Computed values

- GaFe14Si (P4/mmm): r2SCAN meta-GGA magnetic moment 36.91 μB per formula unit
- Tc4As3 (Pnma): r2SCAN meta-GGA total magnetic moment 0.00 μB/formula unit
- GeTe2 (P4_2/nmc): r²SCAN+D4 total spin moment 0.00 μB per formula unit
- Li2CsBS3 (Pnma): r²SCAN+rVV10 total spin moment 0.00 μB per formula unit
- Na3CN5 (P-1): r²SCAN+rVV10 magnetic moment 0.00 μB/formula unit
- GaNiPr (Pnma): r2SCAN meta-GGA (remark: 4f moments left out) total spin moment per formula unit 0.00 μB
- Mn3O2F2 (C2): r²SCAN+U magnetic moment 0.00 μB per formula unit
- GdLiTe2 (P3m1): r2SCAN meta-GGA (remark: the magnetic order is undecided) magnetic moment per formula unit 7.0 μB
- La2SmO4Cl (P4/mmm): SOGGA (remark: another spin order may be lower) M_tot per f.u. 5.00 Bohr magnetons
- Ca2P6O17 (P21): r2SCAN meta-GGA total magnetic moment 0.00 μB per formula unit
- BaC4O4 (P4/mcc): r2SCAN meta-GGA total spin moment 0.00 μB per formula unit
- SnHgEr (F-43m): WC (remark: another spin order may be lower) magnetic moment per formula unit 2.20 μB
- Ni2Fe3 (C2/m): DFT (PBE) total magnetic moment 8.98 μB/formula unit
- Sc5Si2S2 (Cmce): r2SCAN meta-GGA magnetic moment per formula unit 1.87 μB
- TaFeO4 (C2/m): DFT (PBEsol) (remark: other calculations of this phase find no net moment) magnetic moment per formula unit 5.00 μB
- Hf2Be3O7 (P-42_1m): r2SCAN meta-GGA magnetic moment 0.00 μB per formula unit
- TiSb2O5 (Imm2): r²SCAN+rVV10 net magnetic moment 0.00 μB/formula unit
- Ga3PdCo2 (P-3m1): r2SCAN meta-GGA net moment per formula unit 2.02 μB
- K4Np3TiS8 (R-3m): r²SCAN+rVV10 M_tot per f.u. 13.00 Bohr magnetons
- Al2Zn2Pm (I4/mmm): r2SCAN meta-GGA (remark: 4f moments left out) total magnetic moment 0.00 μB/formula unit
- Zn2Ba2F9 (Pnma): r2SCAN meta-GGA total magnetic moment 1.00 μB/formula unit
- tetradymite (Bi2Te2S): rev-vdW-DF2 magnetic moment per formula unit 0.00 μB
- Pt9CoW2 (P4/mmm): DFT (PBEsol) (remark: another spin order may be lower) magnetic moment per formula unit 1.27 μB
- MnPtSb (F-43m): DFT-LDA M_tot per f.u. 4.03 Bohr magnetons
- Ir3RhCo2Fe2 (P4mm): r2SCAN meta-GGA (remark: the magnetic order is undecided) total spin moment 10.62 μB/formula unit
- (P4H4)(NH3)4 (I-4): r²SCAN+D4 magnetic moment 0.00 μB/formula unit
- Li2IrAl (Fm-3m): DFT (PBE) total spin moment 0.00 μB/formula unit
- RuCo2NiSi2 (P3m1): HSE06 hybrid DFT (remark: another spin order may be lower) magnetic moment 3.97 μB per formula unit
- Ge2VSbTe5 (P3m1): rev-vdW-DF2 (remark: another spin order may be lower) net moment 2.06 μB/formula unit
- Zn2NiBa16Si29 (Pmm2): r²SCAN+rVV10 total spin moment 0.00 μB/formula unit
- Al2AsP (P-4m2): r²SCAN+rVV10 net moment 0.00 μB/formula unit
- Ni2CoLuB2 (P6/mmm): r2SCAN meta-GGA magnetic moment per formula unit 0.00 μB